Ag3Se2Te [P2_1/m] was studied in r2SCAN+rVV10, where its colour CIELAB (L*) equals 62, its colour CIELAB (a*) equals -3, its colour CIELAB (b*) equals -4 and its colour CIELAB (C*) equals 5.

Within r2SCAN+rVV10, Pm-3m NdCd(100) on P6/mmm CoSn(0001), fit 2 is found to have a work of separation of 3.09 J/m², a shortest distance across of 2.51 Å and a contact potential of -1.81 eV.

Within r2SCAN+U, the random-alloy phase of Ni0.667Zn2.333V2O8 [Cmce] is found to have a mean sizes of spin moments in atomic spheres (Ni) of 1.68 μB.

Within r2SCAN, O5Ta2 [Cmcm] is found to have a mean Bader charge (Ta) of 3.00 e and a mean Bader charge (O) of -1.20 e.

Within HSE06, Cu3F12P [Im-3m] is found to have a theoretical band gap of 0.65 eV.

Within PET-OMat-S (machine-learned potential), Ag2In2SeTe3 [Pc] is found to have a formation energy of -0.33 eV/atom.

Within r2SCAN, NaYSiS4 [P21] is found to have an energy above hull of 0.0 meV/atom, a cohesive energy of 4.66 eV/atom and a density of 2.81 g/cm³.

CSTa2 [P-3m1] was studied in r2SCAN, where its net magnetic moment equals 0.00 μB/atom.

Within HSE06, InK5O4 [Pmmn] is found to have a theoretical band gap of 3.24 eV.

Within r2SCAN+D3(BJ), CdI2-type HfSe2 (+3% [1-100] uniaxial strain) is found to have a volume of 25.6 Å³/atom.

Within r2SCAN, a Ge substitutional on Si complexed with a S substitutional on O (Ge_Si–S_O) in alpha-quartz O2Si [P3_221] is found to have a binding energy (positive if they attract) (Ge_Si(0) + S_O(+1) → Ge_Si–S_O(+1)) of 0.48 eV, a binding energy (positive if they attract) (Ge_Si(0) + S_O(0) → Ge_Si–S_O(0)) of 0.67 eV and a binding energy (positive if they attract) (Ge_Si(-1) + S_O(0) → Ge_Si–S_O(-1)) of 1.01 eV.

A F substitutional on Se (F_Se) in Cd3S2Se [Fdd2] was studied in DD-RSH-CAM, where its transition level above valence band (+1/0) equals 2.41 eV and its transition level below conduction band (+1/0) equals 0.02 eV.

AsCCuNa2O7 [P2_1/m] was studied in r2SCAN, where its quadrupole coupling size (As) equals 9.47 MHz and its highest NQR line (As) equals 4.76 MHz.

Within LDA+U, Fe3GeO4 [I-42m] (under an applied pressure of 1.5 GPa) (remark: not the ground state) is found to have a net magnetic moment of 1.50 μB/atom.

Within PBEsol, wurtzite ClLi is found to have an energy relative to the rocksalt structure of 15.92 meV/atom.

Within r2SCAN+SOC, 211 MAX phase AlCNb2 is found to have a theoretical band gap of 0.00 eV. In experiments on it, the band gap is 0 eV (MAX phase, a metal, no gap).